RbZr2SeS3 in Cmcm was studied in r2SCAN+rVV10, where its cell volume V (28 atoms) equals 782.9 Å³. delafossite AgCoO2 in R-3m was studied in r2SCAN+U, where its cell volume V (hexagonal axes) equals 130.9 Å³, its number of atoms in the cell equals 12 and its volume per atom equals 10.91 Å³. Zr3Hf3Ge2Si in P-62m was studied in HSE06, where its cell volume V equals 176.7 Å³, its number of atoms in the cell equals 9 and its volume per atom equals 19.64 Å³. AuBiTe in C2/c was studied in HSE06, where its cell volume V equals 708.0 Å³ and its number of formula units Z equals 8. Within PBEsol, MgZnO2 in Pna21 is found to have a cell volume V of 189.7 Å³ and a number of formula units Z of 4. Ta3In in P6_3/mmc was studied in mBEEF, where its cell volume V (Z = 2) equals 146.3 Å³. CeNiIrH2 in P6_3/mmc was studied in r2SCAN, where its cell volume V (Z = 2) equals 129.6 Å³. Lu3GaN in Pm-3m was studied in r2SCAN, where its cell volume V (Z = 1) equals 96.00 Å³. Sr2InBi5 in Cmmm was studied in HISS (remark: doubtful: it relaxed to a cell whose proportions differ from the given one's by over 8%), where its cell volume V equals 498.3 Å³ and its number of formula units Z equals 2. SmDyNBrCl2 in C2/m was studied in r2SCAN+rVV10, where its cell volume V (Z = 4) equals 563.5 Å³. Within r2SCAN, W3Ni4Pt2 in P2_1/m is found to have a cell volume V (18 atoms) of 238.7 Å³. Fe2B3 in Cmcm was studied in MACE-MPA-0 (machine-learned potential), where its cell volume V (Z = 4) equals 147.8 Å³ and its volume per atom equals 7.388 Å³.